Calculated properties

- BaCaPdAu (R3m): DFT (r2SCAN) average volume of barium atoms by Bader partitioning 29.7 Å³, average volume of calcium atoms by Bader partitioning 15.3 Å³, average volume of palladium atoms by Bader partitioning 34.5 Å³, average volume of gold atoms by Bader partitioning 36.3 Å³
- triclinic ZrTe$_{4}$Cl$_{6}$ (P$\bar{1}$): r2SCAN+rVV10 average volume of zirconium atoms by Bader partitioning 11.7 Å³, average volume of tellurium atoms by Bader partitioning 35.6 Å³, average volume of chlorine atoms by Bader partitioning 31.9 Å³
- Mn4Pd15Au (P4/mmm): DFT (r2SCAN) average volume of manganese atoms by Bader partitioning 10.8 Å³, average volume of palladium atoms by Bader partitioning 16.0 Å³, average volume of gold atoms by Bader partitioning 17.2 Å³
- monoclinic ordered Mg$_{0.5}$Zn$_{0.5}$Ir (C2/m): DFT (r2SCAN) average volume of magnesium atoms by Bader partitioning 5.1 Å³, average volume of iridium atoms by Bader partitioning 20.2 Å³, average volume of zinc atoms by Bader partitioning 12.3 Å³
- orthorhombic CaLaAgSi$_{3}$ (Fmmm): DFT (r2SCAN) average volume of calcium atoms by Bader partitioning 14.6 Å³, average volume of lanthanum atoms by Bader partitioning 22.7 Å³, average volume of silver atoms by Bader partitioning 25.4 Å³, average volume of silicon atoms by Bader partitioning 23.3 Å³
- monoclinic VCoSi (P2$_{1}$/m): DFT (r2SCAN) average volume of vanadium atoms by Bader partitioning 9.9 Å³, average volume of cobalt atoms by Bader partitioning 12.4 Å³, average volume of silicon atoms by Bader partitioning 13.3 Å³
- orthorhombic Hf$_{2}$In$_{3}$ (Fdd2): DFT (r2SCAN) average volume of hafnium atoms by Bader partitioning 18.1 Å³, average volume of indium atoms by Bader partitioning 24.2 Å³
- orthorhombic Sc$_{3}$Pd$_{4}$Si$_{4}$ (Immm): DFT (r2SCAN) average volume of scandium atoms by Bader partitioning 11.0 Å³, average volume of palladium atoms by Bader partitioning 19.2 Å³, average volume of silicon atoms by Bader partitioning 17.0 Å³
- orthorhombic Pr$_{2}$Ni$_{7}$P$_{4}$ (Pmn2$_{1}$): DFT (r2SCAN) average volume of praseodymium atoms by Bader partitioning 18.8 Å³, average volume of nickel atoms by Bader partitioning 11.8 Å³, average volume of phosphorus atoms by Bader partitioning 15.9 Å³
- orthorhombic In$_{2}$Sn$_{3}$Bi$_{2}$ (Pnnm): r2SCAN+rVV10 average volume of indium atoms by Bader partitioning 25.7 Å³, average volume of tin atoms by Bader partitioning 28.3 Å³, average volume of bismuth atoms by Bader partitioning 31.9 Å³
- cubic Cs$_{4}$KHg$_{3}$F$_{12}$ (Im$\bar{3}$m): DFT (r2SCAN) average volume of cesium atoms by Bader partitioning 34.9 Å³, average volume of potassium atoms by Bader partitioning 17.5 Å³, average volume of mercury atoms by Bader partitioning 16.9 Å³, average volume of fluorine atoms by Bader partitioning 15.9 Å³
- tetragonal Nb$_{6}$MoPt (I4/mmm): DFT (r2SCAN) average volume of niobium atoms by Bader partitioning 16.3 Å³, average volume of molybdenum atoms by Bader partitioning 18.4 Å³, average volume of platinum atoms by Bader partitioning 22.4 Å³
- cubic ScV$_{2}$Al$_{20}$ (Fd$\bar{3}$m): DFT (r2SCAN) average volume of scandium atoms by Bader partitioning 12.3 Å³, average volume of vanadium atoms by Bader partitioning 15.3 Å³, average volume of aluminum atoms by Bader partitioning 16.2 Å³
- orthorhombic MgAg$_{6}$Zn$_{5}$ (Cmmm): DFT (r2SCAN) average volume of magnesium atoms by Bader partitioning 5.8 Å³, average volume of silver atoms by Bader partitioning 19.3 Å³, average volume of zinc atoms by Bader partitioning 13.7 Å³
- TlRa2Ca3Cu4O11 (Pmm2): DFT (r2SCAN) average volume of thallium atoms by Bader partitioning 19.0 Å³, average volume of radium atoms by Bader partitioning 24.8 Å³, average volume of calcium atoms by Bader partitioning 11.0 Å³, average volume of copper atoms by Bader partitioning 10.8 Å³, average volume of oxygen atoms by Bader partitioning 12.9 Å³
- tetragonal NbV$_{4}$Ni$_{4}$P$_{4}$ (I4/m): DFT (r2SCAN) average volume of niobium atoms by Bader partitioning 14.3 Å³, average volume of vanadium atoms by Bader partitioning 10.0 Å³, average volume of nickel atoms by Bader partitioning 10.6 Å³, average volume of phosphorus atoms by Bader partitioning 15.1 Å³